formula  symmetry  functional  result
Mg2SnGeS6  R3, #146  DFT-r2SCAN  cell volume (hexagonal axes) 601.5 Å³; number of formula units Z 3
LaCuSeS  P2_1/c, #14  DFT-r2SCAN  unit-cell volume 348.2 Å³; number of atoms in the cell 16; volume per atom 21.76 Å³
Po6Bi4As2Se3  C2/m, #12  r2SCAN+D3(BJ)  unit cell volume 983.0 Å³; number of formula units Z 2
CaMgHfGe2  Cmmm, #65  DFT-PBE  volume of the unit cell (20 atoms) 427.9 Å³
Cs4ClBr3  Pm-3m  optB88-vdW  cell volume 366.4 Å³; number of atoms in the cell 8; volume per atom 45.81 Å³
CaGe2 (calcium digermanide)  P-3m1, #164  DFT-PBEsol  cell volume V 68.30 Å³; number of atoms in the cell 3
La2GaTe  R-3m  r2SCAN+rVV10  volume of the conventional unit cell (hexagonal axes) 390.1 Å³; number of atoms in the cell 12
AgAuAlGaSe4  I-4, #82  PET-OMAD-S (machine-learned potential)  volume of the unit cell (16 atoms) 385.6 Å³; volume per atom 24.10 Å³
MgAl2  Fmmm  PBE+D3(BJ)  unit-cell volume (Z = 4) 212.1 Å³; volume per atom 17.67 Å³
Ge2SbAuTe5  P3m1, #156  PET-OMAD-S (machine-learned potential)  cell volume 238.4 Å³; number of atoms in the cell 9
half-Heusler TaRhSn  -  DFT (LDA)  unit cell volume 224.7 Å³; number of formula units Z 4
zinc-blende GaSb  F-43m  MACE-MPA-0+D3(BJ) (machine-learned potential)  volume of the conventional unit cell (8 atoms) 229.8 Å³; volume per atom 28.72 Å³